formula	space group	method	V-number	spread in the absorption edge across light polarizations [eV]	ε∞ (IPA)	maximum theoretical power conversion efficiency (PCE) of a solar absorber layer 500 nm thick [%]	α(589 nm) [per μm]	expt.
titania	Pbcn	r²SCAN with independent particles and HSE06's gap	17.0	0.08	5.92	0.1	0.00	TiO2 (rutile, P42/mnm): electronic permittivity = 7.3 (square of refractive index)